compound  symmetry  functional  result
C4H6O7Sr  P2_1  r2SCAN and r2SCAN+rVV10  clamped-ion dielectric permittivity ε(∞) 2.47; ionic contribution to the dielectric constant 2.65; real part of the refractive index 1.57; Δn 0.035; sub-bandgap reflectance 0.049; high-frequency polarizability α∞ 13.8 Å³ per formula unit
Mn(HSO4)2  P21/c  HSE06  clamped-ion dielectric permittivity ε(∞) 2.35; real part of the refractive index 1.53; Δn 0.052; sub-bandgap reflectance 0.044; high-frequency polarizability α∞ 11.7 Å³ per formula unit
strontium tin vanadium oxide SrSnV2O8  C2/c  r2SCAN  clamped-ion dielectric permittivity ε(∞) 3.47; ionic contribution to the dielectric constant 5.27; real part of the refractive index 1.86; Δn 0.079; sub-bandgap reflectance 0.091; high-frequency polarizability α∞ 19.2 Å³ per formula unit
yttrium magnesium zirconium oxide Y2MgZrO6  P2_1/c  HSE06  clamped-ion dielectric permittivity ε(∞) 3.90; real part of the refractive index 1.98; Δn 0.051; sub-bandgap reflectance 0.107; high-frequency polarizability α∞ 14.3 Å³ per formula unit
Li2 Mg2 O11 Si4  P-1  HSE06  clamped-ion dielectric permittivity ε(∞) 2.56; real part of the refractive index 1.60; Δn 0.015; sub-bandgap reflectance 0.053; high-frequency polarizability α∞ 16.6 Å³ per formula unit
Cu2C4N2H3SCl  P-1  r2SCAN and r2SCAN+rVV10  clamped-ion dielectric permittivity ε(∞) 4.82; ionic contribution to the dielectric constant 5.21; real part of the refractive index 2.19; Δn 0.391; sub-bandgap reflectance 0.140; high-frequency polarizability α∞ 20.4 Å³ per formula unit
zirconium tribromide (ZrBr3)  P6_3/mcm  r2SCAN+rVV10 shifted to the HSE06 gap  clamped-ion dielectric permittivity ε(∞) 12.8; long-wavelength refractive-index anisotropy 3.432; Δn(589 nm) 1.820; direct-transition absorption onset at α = 1 × 10⁴ cm⁻¹ 1.03 eV; computed absorption onset energy minus bandgap 0.16 eV
WOBr4  I4  r2SCAN and r2SCAN+rVV10  clamped-ion dielectric permittivity ε(∞) 6.06; ionic contribution to the dielectric constant 2.94; real part of the refractive index 2.46; Δn 0.226; sub-bandgap reflectance 0.178; high-frequency polarizability α∞ 23.5 Å³ per formula unit
Mo1 S2 Se4 W2  P3m1  HSE06  clamped-ion dielectric permittivity ε(∞) 10.9; real part of the refractive index 3.30; Δn 1.440; sub-bandgap reflectance 0.286; high-frequency polarizability α∞ 33.6 Å³ per formula unit
yttrium molybdenum oxide Y6MoO12  R-3  r2SCAN  clamped-ion dielectric permittivity ε(∞) 4.46; ionic contribution to the dielectric constant 23.1; real part of the refractive index 2.11; Δn 0.057; sub-bandgap reflectance 0.128; high-frequency polarizability α∞ 32.7 Å³ per formula unit
Ba3Fe2TeO9  P63mc  r2SCAN+U and HSE06  clamped-ion dielectric permittivity ε(∞) 4.38; ionic contribution to the dielectric constant 17.7; real part of the refractive index 2.09; Δn 0.048; sub-bandgap reflectance 0.125; high-frequency polarizability α∞ 26.1 Å³ per formula unit
Ag1 C2 O2  P2_1/c  r2SCAN and r2SCAN+rVV10  clamped-ion dielectric permittivity ε(∞) 4.25; ionic contribution to the dielectric constant 5.36; real part of the refractive index 2.06; Δn 0.354; sub-bandgap reflectance 0.120; high-frequency polarizability α∞ 7.32 Å³ per formula unit